Simulation summary

| compound | space group | theory | result |
|---|---|---|---|
| ZrCoBN | P4/nmm | r²SCAN | unscreened free-carrier plasma energy ħω_p 4.43 eV; solar-weighted absorptance of an optically thick sample 53 %; daylight transmission at 10 nm thickness 27 %; hyperbolic bandwidth 0.00 eV; absorptive part ε2 of the interband dielectric function averaged from 800 to 2500 nm 11 |
| FeCoNiZn | F-43m | r²SCAN | unscreened free-carrier plasma energy ħω_p 6.49 eV; lowest plasmon energy 6.86 eV; solar-weighted absorptance of an optically thick sample 37 %; daylight transmission at 10 nm thickness 16 %; absorptive part ε2 of the interband dielectric function averaged from 800 to 2500 nm 11 |
| Sc2NiPt2Cu | Ibam | r²SCAN | unscreened free-carrier plasma energy ħω_p 3.24 eV; minimum unscreened plasma energy over polarizations 3.06 eV; lowest plasmon energy 10.10 eV; solar-weighted absorptance of an optically thick sample 40 %; daylight transmission at 10 nm thickness 17 %; hyperbolic bandwidth 0.00 eV |
| LaNi2BiAs | P4/nmm | r²SCAN | unscreened free-carrier plasma energy ħω_p 3.59 eV; minimum unscreened plasma energy over polarizations 2.58 eV; lowest plasmon energy 14.49 eV; solar-weighted absorptance of an optically thick sample 47 %; daylight transmission at 10 nm thickness 30 %; hyperbolic bandwidth 0.00 eV |